First-principles data

tetragonal Ba4SbTe2I in I4/mmm, tetragonal | r²SCAN | volume of the unit cell: 716.1 Å³ | number of atoms in the cell: 16 | volume per atom: 44.75 Å³